crystal & space group & method & result \\
\hline
cubic MgCa3Se4 & No. 221 & r2SCAN & unit cell volume (8 atoms) 199.7 Å³ \\
Sc6Sn2O & P-3m1 & r2SCAN+D3(BJ)-ATM & unit cell volume 176.1 Å³; number of atoms in the cell 9; volume per atom 19.56 Å³ \\